orthorhombic Cd2HgO3 (Imm2) by HSE06 hybrid DFT => calculated minimum direct band gap 0.334 eV
melt-quenched amorphous In0.11Se0.89 by r2SCAN+rVV10 (remark: a learned potential made the glass; this method failed its lab check; its conductivities tend to be low) => Allen-Feldman thermal conductivity at 600 K 0.141 W m-1 K-1
cubic AgPd5Se8 (F-43m) by r2SCAN meta-GGA => absorption cross section per unit volume of a small sphere in water from 400 to 700 nm 19 μm²/μm³, absorption cross section per unit volume of a small sphere in water from 700 to 1350 nm 5.0 μm²/μm³
tetragonal AgAlSnSe4 (I-4) by r2SCAN+rVV10 => vibrational Helmholtz energy A_vib at 50 K 28 meV/atom, vibrational Helmholtz energy A_vib at 100 K 22 meV/atom, vibrational Helmholtz energy A_vib at 200 K -2 meV/atom, vibrational Helmholtz energy A_vib at 298 K -37 meV/atom, vibrational Helmholtz energy A_vib at 600 K -187 meV/atom, vibrational Helmholtz energy A_vib at 1000 K -446 meV/atom
Cs2LiMo3F12 (R-3m) by r2SCAN+U => Cs 5p PDOS per atom integrated over occupied states 6.0, normalized first moment of the occupied Cs 5p projected density of states about the VBM -7.53 eV, Mo 4d PDOS per atom integrated over occupied states 3.9, normalized first moment of the occupied Mo 4d projected density of states about the VBM -2.79 eV, F 2p PDOS per atom integrated over occupied states 5.7, normalized first moment of the occupied F 2p projected density of states about the VBM -4.53 eV
tetragonal La2MgRh3Sb4 (P-4m2) by r2SCAN meta-GGA => formation energy per atom -0.91 eV per atom
tetragonal Sr2MgAg3As4 (P-4m2) by r2SCAN meta-GGA => average Bader volume of Sr 19.9 Å³, average Bader volume of Mg 6.9 Å³, average Bader volume of Ag 21.5 Å³, average Bader volume of As 28.6 Å³
trigonal Sc3AsS2 (P-3m1) by r2SCAN meta-GGA => stiffness coefficient c11 175 GPa, stiffness coefficient c12 53.5 GPa, stiffness coefficient c13 69.2 GPa, stiffness coefficient c33 160 GPa, stiffness coefficient c44 80.1 GPa, stiffness coefficient c14 25.1 GPa